crystal; space group; system; observed; theory; remark; result
hexagonal calcium chromium nitride Ca3CrN3; #176; -; -; r2SCAN; -; E_f -1.06 eV atom⁻¹
rhombohedral Y8As4P3S; #166; selenium replacing phosphorus, sublattice concentration 1/6; -; PBEsol; -; DOS within ~0.4 eV of EF 0.198 states/eV per atom
monoclinic HfO2; -; lanthanum replacing hafnium adjacent to tin replacing hafnium; -; PBE0; -; "(0/-) CTL above the VBM 1.35 eV; (-/3-) CTL above the VBM 5.11 eV"
melt-quenched amorphous Si31.1Sc2.7O66.2; -; -; -; HSE06; a learned potential made the glass; computed bandgap with tail states 6.264 eV
orthorhombic cesium gold uranium sulfide CsAuUS3; #63; -; -; r²SCAN+rVV10; -; "Nv at 300 K 1.9e+20 per cm³; energy separation to the next valence band of the same spin 0.00 eV; energy distance to the opposite-spin VBM 0.90 eV"
cubic intermetallic ScIrPtSn; #216; -; -; r2SCAN; -; "mean atoms-in-molecules (AIM) basin volume for Sc 9.7 Å3; mean atoms-in-molecules (AIM) basin volume for Ir 22.0 Å3; mean atoms-in-molecules (AIM) basin volume for Pt 21.2 Å3; mean atoms-in-molecules (AIM) basin volume for Sn 15.9 Å3"
Mg30NiCrO32; P4/mmm; -; -; r²SCAN+U; -; "spin splitting between the valence band edges 3.87 eV; onset of opposite-spin states above the bottom of the conduction band 0.70 eV"
monoclinic intermetallic Ca2PtGa; #11; -; -; r2SCAN; -; "C44 18.9 GPa; C55 19.9 GPa; C66 20.5 GPa; C15 0.6 GPa; C25 0.1 GPa; C35 -8.5 GPa"
SrMg2Au4Al; R-3m; -; -; r2SCAN; -; "C11 129 GPa; C12 57.1 GPa; C13 49.9 GPa; C33 70.9 GPa; C44 25.2 GPa; C14 -10.7 GPa"
Lu2GeMoO8; I-4; -; -; HSE06; -; "crystallographic density Dx 7.772 g cm⁻³; average nearest-neighbor distance 1.859 Å; a 5.035 Å; c lattice constant 10.90 Å; avg. NN distance at the Lu site (8 neighbors) 2.320 Å"
ThO2; Fm-3m; at 6 GPa; ThO2 (Fm-3m) at ambient pressure: refractive index = 2.1113 (at 589 nm); HSE06+BSE; doubtful; "Eb^exc of the direct-exciton ground state 0.508 eV; 589 nm refractive index with excitonic contributions included 2.190"
orthorhombic SiTe; #36; valence-band holes; -; HSE06+SOC; -; "Seebeck coefficient at 300 K and a carrier concentration of 1e+18 cm⁻³ 544 μV K⁻¹; Seebeck coefficient at 300 K and a carrier concentration of 1e+19 cm⁻³ 350 μV K⁻¹; Seebeck coefficient at 300 K and a carrier concentration of 1e+20 cm⁻³ 186 μV K⁻¹; Seebeck coefficient at 300 K and a carrier concentration of 1e+21 cm⁻³ 74 μV K⁻¹"
Ca3InP3; Pnma; at 600 K; -; r2SCAN; -; "a-axis phonon thermal conductivity κph 0.94 W/m-K; phonon thermal conductivity along b 1.7 W/m-K; κL along c 1.0 W/m-K"
AuGe2SiP4; Fmm2; -; -; r2SCAN; -; "spectral reflectance R(λ) at 450 nm 45 %; spectral reflectance R(λ) at 550 nm 41 %; spectral reflectance R(λ) at 633 nm 39 %; spectral reflectance R(λ) at 650 nm 38 %"
triclinic ZrTe4Cl6; #2; -; -; r²SCAN+rVV10; -; "distance to the convex hull 8 meV per atom; cohesive energy Ec 3.34 eV atom⁻¹; crystallographic density Dx 3.84 g cm⁻³; ΔEf with SOC -1.173 eV atom⁻¹"
cubic barium calcium copper oxide Ba4CaCu3O9; #223; -; -; r2SCAN; -; "spectral reflectance R(λ) at 450 nm 11 %; spectral reflectance R(λ) at 550 nm 9 %; spectral reflectance R(λ) at 633 nm 7 %; spectral reflectance R(λ) at 650 nm 6 %"
orthorhombic Li2GeS3; #44; -; -; r2SCAN; -; conduction-band effective mass 0.44 m_0
orthorhombic sodium mercury gallium fluoride Na2HgGaF8; #65; -; -; r2SCAN; -; net spin moment 0.00 μB/atom
monoclinic C6H9BBr3P; #14; -; -; r²SCAN+rVV10; -; E_f -0.11 eV atom⁻¹
monoclinic KCr(SeO4)2; #12; -; -; r2SCAN; -; "⟨q_Bader⟩(K) 0.91 e; ⟨q_Bader⟩(Cr) 1.97 e; ⟨q_Bader⟩(Se) 2.99 e; ⟨q_Bader⟩(O) -1.11 e"
tetragonal intermetallic MgPd6Bi; #123; -; -; r2SCAN; -; "real part of the dielectric function at 633 nm -5.9; imaginary permittivity ε″ at 633 nm 28"
hexagonal iron cobalt germanide FeCo6Ge; #187; -; -; r2SCAN; -; "σ_abs/V for a small spherical nanoparticle in water at λ = 400–700 nm 12 μm²/μm³; σ_abs/V for a small spherical nanoparticle in water at λ = 700–1350 nm 3.8 μm²/μm³"
AgBiW2O8; C2/m; holes; -; r²SCAN+SOC; The holes are so heavy that they may hop rather than move in bands, which the calculation assumes; "Seebeck coefficient at 900 K and a carrier concentration of 1e+18 cm⁻³ 802 μV K⁻¹; Seebeck coefficient at 900 K and a carrier concentration of 1e+19 cm⁻³ 604 μV K⁻¹; Seebeck coefficient at 900 K and a carrier concentration of 1e+20 cm⁻³ 406 μV K⁻¹; Seebeck coefficient at 900 K and a carrier concentration of 1e+21 cm⁻³ 207 μV K⁻¹"
orthorhombic intermetallic Y4ScAg3; #47; -; -; r2SCAN; -; "log-log slope of magnetic moment versus volume 5.11; bulk modulus under hydrostatic loading 61.4 GPa"
monoclinic Y2WMoSi2C; #8; [001] axis strained uniaxially by -2%; -; SCAN; -; computed energy band gap 0.00 eV
chalcopyrite BeSiAs2; #122; -; -; PET-OMAD-S (machine-learned potential); -; bulk modulus B 76 GPa
Cd4Hg3S6Se; R3m; at 1 GPa; -; LDA; -; computed energy band gap 0.00 eV
tetragonal scandium magnesium chromium carbide Sc2MgCrC; #123; -; -; r2SCAN; -; "real part of the dielectric function at 633 nm 5.1; imaginary permittivity ε″ at 633 nm 17"
Ra2SH2; I4/mmm; -; -; SCAN0; -; computed energy band gap 4.16 eV
tetragonal vanadium tungsten boride VW2B2; #127; -; -; PET-OMAD-S (machine-learned potential); without LO-TO splitting; highest Γ-point phonon frequency 661 1/cm
P3221 SiO2(01-11) on Pmc21 ScAlN2(110) [wurtzite (10-10)]; -; -; -; r²SCAN+rVV10; -; "work of interfacial separation 2.00 J/m²; shortest nearest-neighbour distance across the interface 1.70 Å; interface dipole (ID) 0.72 eV"
orthorhombic intermetallic La2CoNi; #38; -; -; r2SCAN; -; bulk resistivity times mean free path along the axis where the product is largest 75.5 ×10⁻¹⁶ Ω m²